Simulation summary

Compound	Space group	System	Method	Lowest Γ-point phonon frequency excluding acoustic modes (imaginary reported as negative) [cm⁻¹]
orthorhombic BiLi$_{4}$K$_{2}$Sb	Pmm2, #25	-0.75% [001] uniaxial strain	PBEsol	63.22
tetragonal ZnCd$_{4}$O$_{5}$	I4, #79	-	PBEsol	110.6
Mg4GeSe5	I4/m	-	HSE06	-67.37
triclinic SnGa$_{2}$Si$_{3}$O$_{11}$	P1, #1	-	SevenNet-l3i5+D3(BJ) (machine-learned potential)	56.67